Computed values

## rhombohedral Co2CeCsCl8 [R-3]
r²SCAN+U+rVV10 results
saturation magnetization: 0.24 T

## FeIr3 [Pm-3m]
r2SCAN results
mean on-site force constant Φ_ii of Fe: 131 N/m
mean on-site force constant Φ_ii of Ir: 209 N/m